First-principles data

crystal  functional  remark  harmonic phonon specific heat at 500 K [J g⁻¹ K⁻¹]  harmonic phonon specific heat at 600 K [J g⁻¹ K⁻¹]
amorphous Ga70Ge30 oxide  r2SCAN+rVV10  a learned potential made the glass  0.595  0.619